First-principles data

When B2 Dy1 Os1 (Pnma) is calculated with r2SCAN meta-GGA, the volume of the unit cell (16 atoms) is 198.1 Å³.

When Cd8 Cs1 Na1 Sb6 (Pmmm) is calculated with DFT (PBE), the cell volume is 512.6 Å³, the number of formula units Z is 1 and the volume per atom is 32.03 Å³.

When Mo1 Si8 Ta1 W2 (Cmmm) is calculated with DFT-LDA, the cell volume V is 321.0 Å³, the number of atoms in the cell is 24 and the volume per atom is 13.37 Å³.

We ran r2SCAN meta-GGA on Al7 Lu1 O48 Ta16 (Fmmm) and found that its cell volume V (Z = 4) is 3145 Å³ and its volume per atom is 10.92 Å³.

When Zn3In2O6 (P1) is calculated with HSE06 hybrid DFT, the unit cell volume is 556.6 Å³ and the number of atoms in the cell is 44.

When Pb1 Sn4 Te5 (I4/mmm) is calculated with vdW-DF, the unit cell volume is 730.3 Å³ and the number of atoms in the cell is 20.

When Cd1 F6 Pb1 (R$\bar{3}$) is calculated with DFT-LDA, the cell volume V (hexagonal axes, Z = 3) is 335.2 Å³ and the volume per atom is 13.97 Å³.

When Br5 La1 Tl2 (Pnma) is calculated with rev-vdW-DF2, the unit cell volume is 1039 Å³ and the number of formula units Z is 4.